DFT results

r²SCAN with HSE06 band edges run on Hf3O3N2 [Cm], C on N's site, site 2a at 0.56 0 0.36 (remark: further charges may be stable) finished: emission width at 300 K (electron capture at charge 0) = 0.54 eV
r²SCAN+rVV10 run on VTe2/single-layer WS2 contact finished: unrelaxed work of separation = 0.280 J/m², spacing = 3.61 Å, work function of the contact = 4.84 eV, change of vacuum level on adding the sheet = 0.0435 eV
r²SCAN with spin–orbit coupling run on Hf3Ir5B2 [P4/mbm] (remark: The undoped crystal's own electrons and holes change the coefficient by 10 μV/K or more up to 10²¹ per cm³ at 300 K, up to 10²¹ at 600 K and up to 10²¹ at 900 K, and the second set's often at heavier doping and lower temperature too. Those values, of which some even have their sign reversed, hang on the overlap, and on giving electrons and holes the same relaxation time. r2SCAN can close a real gap. HSE06 gives these bands no gap) finished: undoped conductivity over relaxation time (300 K) = 470 ×10¹⁸ per Ω m s, undoped conductivity over relaxation time (600 K) = 470 ×10¹⁸ per Ω m s, undoped conductivity over relaxation time (900 K) = 470 ×10¹⁸ per Ω m s
r²SCAN+U+rVV10 run on potassium sodium vanadium bromide K3NaVBr6 [R-3m, #166] finished: electron density of states mass = 0.42 m_e, effective density of conduction states at 300 K = 6.9e+18 per cm³, distance to the next conduction band of its spin = 0.09 eV, hole density of states mass = 16 m_e, effective density of valence states at 300 K = 1.6e+21 per cm³, distance to the next valence band of its spin = 0.00 eV